DFT results

formula & symmetry & method & result \\
\hline
YSc2RhPd2Sn3 & Amm2, #38 & DFT-r2SCAN & shortest Rh–Sn distance 2.68 Å; shortest Pd–Sn distance 2.72 Å; shortest Sc–Pd distance 2.93 Å; shortest Y–Pd distance 2.98 Å \\
Y10Ge3Sb3 & P-62m, #189 & DFT-r2SCAN & shortest Y–Ge distance 2.97 Å; shortest Y–Sb distance 3.00 Å; Y–Y nearest-neighbor distance 3.11 Å \\
Al2GeSe4 & Cccm & DFT-r2SCAN & shortest Al–Se distance 2.39 Å; shortest Ge–Se distance 3.07 Å \\
ordered Zr0.5Ti0.5S2 & P2/m, #10 & r2SCAN+rVV10 & shortest Ti–S distance 2.44 Å; shortest Zr–S distance 2.54 Å \\
Ba2HgSb2 & Cmc21 & r2SCAN+rVV10 & shortest Hg–Sb distance 2.91 Å; shortest Ba–Sb distance 3.38 Å \\
KInHfTe3 & P21/m & r2SCAN+rVV10 & shortest Hf–Te distance 2.78 Å; shortest In–Te distance 3.08 Å; shortest K–Te distance 3.42 Å \\
Sc2MgNi2 & Immm & DFT-r2SCAN & Ni–Ni nearest-neighbor distance 2.32 Å; shortest Mg–Ni distance 2.60 Å; shortest Sc–Ni distance 2.67 Å \\
Pd8InAl2 intermetallic & C2/m, #12 & DFT-r2SCAN & shortest Pd–Al distance 2.50 Å; shortest Pd–In distance 2.64 Å \\
Ca3Al2Ge3O12 garnet & - & DFT-r2SCAN & shortest Ge–O distance 1.76 Å; shortest Al–O distance 1.92 Å; shortest Ca–O distance 2.35 Å \\
HgAlTeI & P3m1, #156 & r2SCAN+rVV10 & shortest Al–I distance 2.47 Å; shortest Al–Te distance 2.67 Å; shortest Hg–I distance 3.77 Å \\
HfTaB3 (hafnium tantalum boride) & Cmcm, #63 & DFT-r2SCAN & B–B nearest-neighbor distance 1.82 Å; shortest Ta–B distance 2.41 Å; shortest Hf–B distance 2.48 Å \\
Tl4IBr3 & Cmmm & r2SCAN+rVV10 & shortest Tl–Br distance 3.27 Å; shortest Tl–I distance 3.43 Å \\
NbCoNi6 & C2/m & DFT-r2SCAN & Ni–Ni nearest-neighbor distance 2.45 Å; shortest Co–Ni distance 2.46 Å; shortest Nb–Ni distance 2.54 Å \\
ErNb6Sn5 & R-3m & DFT-r2SCAN & Nb–Nb nearest-neighbor distance 2.81 Å; shortest Nb–Sn distance 2.90 Å; shortest Er–Sn distance 2.97 Å \\
Cr(PO4)F & C2/c, #15 & r2SCAN+U & shortest P–O distance 1.53 Å; shortest Cr–O distance 1.86 Å; shortest Cr–F distance 1.91 Å \\
Na2CaHfO4 (sodium calcium hafnium oxide) & P2/m, #10 & DFT-r2SCAN & shortest Hf–O distance 2.07 Å; shortest Ca–O distance 2.30 Å; shortest Na–O distance 2.39 Å \\